First-principles data

Within r2SCAN, Mg$_6$NbGa$_{12}$ [R$\bar{3}$, rhombohedral] is found to have a resistivity × MFP, worst axis of 17.4 ×10⁻¹⁶ Ω m².
Within r2SCAN, La$_3$Cu$_4$Ge$_4$ [Immm, orthorhombic] is found to have a resistivity × MFP, worst axis of 43.3 ×10⁻¹⁶ Ω m².
Y$_2$Pd$_3$Ge$_5$ [Ibam, orthorhombic] was studied in r2SCAN, where its resistivity × MFP, worst axis equals 43.1 ×10⁻¹⁶ Ω m².
YMg$_7$Ag$_5$ [Imm2, orthorhombic] was studied in r2SCAN, where its resistivity × MFP, worst axis equals 16.3 ×10⁻¹⁶ Ω m².
Pd$_{12}$Pt$_3$Ag [P4/mmm, tetragonal] was studied in r2SCAN, where its resistivity × MFP, worst axis equals 11.5 ×10⁻¹⁶ Ω m² and its current spin polarization equals 13 %.
ScTi$_2$P [Cmcm, orthorhombic] was studied in r2SCAN, where its resistivity × MFP, worst axis equals 31.0 ×10⁻¹⁶ Ω m² and its current spin polarization equals 2 %.
Within r2SCAN, BaAlGe [P63/mmc] is found to have a resistivity × MFP, worst axis of 54.0 ×10⁻¹⁶ Ω m².
TiNi2Pt [Cmcm] was studied in r2SCAN, where its resistivity × MFP, worst axis equals 74.9 ×10⁻¹⁶ Ω m².
La3CO2 [Fddd] was studied in r2SCAN, where its resistivity × MFP, worst axis equals 25.7 ×10⁻¹⁶ Ω m².
Y2CoIrAl4 [Amm2] was studied in r2SCAN, where its resistivity × MFP, worst axis equals 19.4 ×10⁻¹⁶ Ω m².
La2PdGa3Ge4 [P-4m2] was studied in r2SCAN, where its resistivity × MFP, worst axis equals 88.1 ×10⁻¹⁶ Ω m².
Within r2SCAN, Ta$_2$Nb$_5$Au [I4/mmm, tetragonal] is found to have a resistivity × MFP, worst axis of 9.80 ×10⁻¹⁶ Ω m².
La3Ir2Si4 [C2/m] was studied in r2SCAN, where its resistivity × MFP, worst axis equals 33.0 ×10⁻¹⁶ Ω m².
Within r2SCAN, Y3Ni7Si2 [R-3m] is found to have a resistivity × MFP, worst axis of 18.1 ×10⁻¹⁶ Ω m².
Within r2SCAN, Y4Au3In [P4/mmm] is found to have a resistivity × MFP, worst axis of 18.7 ×10⁻¹⁶ Ω m².
SrMg2In [Cmcm] was studied in r2SCAN, where its resistivity × MFP, worst axis equals 29.5 ×10⁻¹⁶ Ω m².